Simulation summary

Calculations on AlNiDy in P-62m with r2SCAN yield an elastic constant (C11) of 133 GPa, an elastic constant (C12) of 57.6 GPa, an elastic constant (C13) of 103 GPa, an elastic constant (C33) of 112 GPa and an elastic constant (C44) of 59.2 GPa.